Simulation summary

1. Ga4HfTi2 (No. 139): DFT (r2SCAN) conventional cell volume (14 atoms) 228.8 Å³
2. TiNH (F-43m): DFT (PBEsol) volume of the unit cell (Z = 4) 99.44 Å³
3. BMoNb (No. 11): DFT (PBEsol) cell volume (Z = 2) 75.73 Å³
4. GaIn4Mg (No. 12): DFT (r2SCAN) unit cell volume 284.8 Å³, number of atoms in the cell 12, volume per atom 23.73 Å³